| Compound | Symmetry | System | Method | Remark | Surface energy [J/m2] |
|---|---|---|---|---|---|
| AcCdSbSe | Pmmn | (011) surface | r2SCAN+rVV10 | - | 0.65 |
| KCdAs | P4/nmm, No. 129 | (100) facet, film 6.8 angstroms in thickness | optB88-vdW | doubtful: it includes the strain energy of another functional's geometry | 0.59 |
| PrMgPt | P-62m, No. 189 | (10-10) facet, Pr termination above Pt | r2SCAN meta-GGA | - | 1.13 |
| K3AsSe3 | P213 | (221) surface | r2SCAN+rVV10 | - | 0.36 |
| MnAs2O6 | P-31m | (0001) surface | r2SCAN meta-GGA | - | 0.93 |
| Pb4SnSe4Te | Cm, No. 8 | (010) facet, film 4.3 angstroms in thickness | HSE12s | doubtful: it includes the strain energy of another functional's geometry | 0.17 |
| SmNiP | P63/mmc, No. 194 | (11-28) facet, spin polarisation off | r2SCAN meta-GGA | - | 1.45 |
| Hf3O | R-3c | (11-26) surface | r2SCAN meta-GGA | - | 2.24 |
| Ca5Sm2Rh | C2/m, No. 12 | (100) facet | DFT (PBEsol) | - | 0.56 |
| Chevrel-phase SmMo6S8 | - | (01-12) facet, half a plane of S termination above Mo | r2SCAN meta-GGA | - | 0.73 |
| inverse spinel CuGa2O4 | Imma, No. 74 | (121) facet | r2SCAN+U+rVV10 | - | 1.65 |
| AuGa | Pnma, No. 62 | (100) facet, film 12.1 angstroms in thickness | PBEsol+D3 | doubtful: it includes the strain energy of another functional's geometry | 1.51 |